{"compound": "(001)-oriented C₂₆H₂₀N₄O₁₈Tb₂ surface", "space_group": "P1̄", "system": "O (out of HO) termination above HN (out of H₂N), H (out of H₂N), C, C, H (out of HO) and C", "method": "r2SCAN+rVV10", "surface energy γ [J m-2]": 0.31}
{"compound": "YSc3C3", "space_group": "R3c", "system": "(41-50) surface", "method": "DFT-r2SCAN", "remark": "perhaps lowered by a distortion", "surface energy γ [J m-2]": 1.73}
{"compound": "(210)-oriented CeSn₃O₈ surface", "space_group": "P2/c", "method": "DFT-r2SCAN", "surface energy γ [J m-2]": 1.29}
{"compound": "(001)-oriented SnF₃ surface", "space_group": "Fm3̄m", "system": "slab thickness = 8.7 Å", "method": "DFT-PBEsol", "surface energy γ [J m-2]": 0.11}
{"compound": "(112̄0)-oriented Sn₃Ta₄O₁₃ surface", "space_group": "R3m", "method": "DFT-r2SCAN", "surface energy γ [J m-2]": 0.92}
{"compound": "TiCoGa5", "space_group": "P4/mmm", "system": "(113) surface, no spin", "method": "DFT-r2SCAN", "surface energy γ [J m-2]": 1.14}
{"compound": "Al2O3", "space_group": "P21/c", "system": "(001) surface, 7.5 Å film", "method": "rigid-ion Morse (force field)", "surface energy γ [J m-2]": 2.12, "measured": "Al2O3 (phase not stated): mean surface energy = 0.905 J/m² (polycrystal)"}
{"compound": "(010)-oriented orthorhombic MgSnN₂ surface", "method": "r2SCAN+rVV10", "surface energy γ [J m-2]": 1.94}
{"compound": "(111̄)-oriented PdSeO₄ surface", "space_group": "C2/c", "system": "O (out of SeO₂) termination above SeO (out of SeO₂) and O", "method": "DFT-r2SCAN", "surface energy γ [J m-2]": 0.49}
{"compound": "(100)-oriented NaZn(SO₄)F surface", "space_group": "C2/c", "system": "O termination above O and NaZnSF", "method": "DFT-r2SCAN", "surface energy γ [J m-2]": 0.27}
{"compound": "PdTeI2", "space_group": "P-1", "system": "(001) surface", "method": "r2SCAN+rVV10", "surface energy γ [J m-2]": 0.16}
{"compound": "(010)-oriented LaYSn₂O₇ surface", "space_group": "Imma", "method": "DFT-r2SCAN", "surface energy γ [J m-2]": 1.32}
{"compound": "Rh8Pt", "space_group": "I4/mmm", "system": "(110) surface, 11.4 Å film", "method": "SevenNet-0 (machine-learned potential)", "surface energy γ [J m-2]": 1.94}
{"compound": "(0001)-oriented Ba₂(CN₂)F₂ surface", "space_group": "P3̄m1", "method": "DFT-r2SCAN", "surface energy γ [J m-2]": 0.38}
{"compound": "stannite CuZn2InS4", "space_group": "I-42m", "system": "(102) surface", "method": "DFT-r2SCAN", "surface energy γ [J m-2]": 0.56}
{"compound": "(101̄0)-oriented La₂Pd₆Zn surface", "space_group": "P3̄m1", "system": "slab thickness = 9.9 Å", "method": "DFT-r2SCAN", "surface energy γ [J m-2]": 1.39}
{"compound": "TiNiSi2", "space_group": "P4/nmm", "system": "(100) surface, 10.7 Å film", "method": "DFT-r2SCAN", "surface energy γ [J m-2]": 2.16}
{"compound": "(101̄0)-oriented Rb₂AgCoCl₆ surface", "space_group": "P3̄m1", "system": "slab thickness = 5.9 Å", "method": "DFT-PBEsol", "surface energy γ [J m-2]": 0.11}
{"compound": "MoTe2O7", "space_group": "P21/c", "system": "(011) surface", "method": "DFT-r2SCAN", "surface energy γ [J m-2]": 0.38}
{"compound": "(105)-oriented TiRh₂Pt₅BeSi surface", "space_group": "I4mm", "method": "DFT-r2SCAN", "surface energy γ [J m-2]": 2.35}
{"compound": "(001)-oriented MgRuO₄ surface", "space_group": "P2/c", "system": "slab thickness = 7.6 Å", "method": "BEEF-vdW", "remark": "doubtful: it includes the strain energy of another functional's geometry", "surface energy γ [J m-2]": 1.00}
{"compound": "(100)-oriented La₄Ag₃Sn surface", "space_group": "I4/mmm", "system": "slab thickness = 5.4 Å", "method": "DFT (LDA)", "remark": "doubtful: it includes the strain energy of another functional's geometry", "surface energy γ [J m-2]": 0.91}
{"compound": "(110)-oriented NaAg₂Mg₂Ga₃S₈ surface", "space_group": "P4̄", "method": "DFT-r2SCAN", "surface energy γ [J m-2]": 0.51}
{"compound": "(112̄0)-oriented CaAl₃ surface", "space_group": "P6₃/mmc", "method": "DFT-r2SCAN", "surface energy γ [J m-2]": 0.83}
{"compound": "HfCoSi", "space_group": "Pnma", "system": "(101) surface", "method": "DFT-r2SCAN", "surface energy γ [J m-2]": 2.18}
{"compound": "(112)-oriented CoGa₄Al surface", "space_group": "I4/mcm", "system": "NSP calculation", "method": "DFT-r2SCAN", "surface energy γ [J m-2]": 1.08}
{"compound": "(010)-oriented W₄Mo₂C₃ surface", "space_group": "Cm", "system": "slab thickness = 13.5 Å", "method": "DFT-HSE06", "remark": "doubtful: it includes the strain energy of another functional's geometry", "surface energy γ [J m-2]": 3.39}
{"compound": "(100)-oriented B₇C₄N₇ surface", "space_group": "Cc", "method": "DFT-r2SCAN", "surface energy γ [J m-2]": 0.06}
{"compound": "(112̄0)-oriented HfZr₂ surface", "space_group": "P6/mmm", "system": "slab thickness = 9.9 Å", "method": "LDA (VWN)", "remark": "doubtful: it includes the strain energy of another functional's geometry", "surface energy γ [J m-2]": 1.96}
{"compound": "(121)-oriented LuCoO₃ perovskite surface", "system": "NSP calculation", "method": "DFT-r2SCAN", "surface energy γ [J m-2]": 1.83}
{"compound": "(011)-oriented Si₂(CN₂)N₂ surface", "space_group": "Aea2", "method": "DFT-r2SCAN", "remark": "may be polar", "surface energy γ [J m-2]": 1.82}
{"compound": "(010)-oriented InGa₂P₂Sb surface", "space_group": "Imm2", "system": "slab thickness = 6.2 Å", "method": "optB88-vdW", "remark": "doubtful: it includes the strain energy of another functional's geometry", "surface energy γ [J m-2]": 0.71}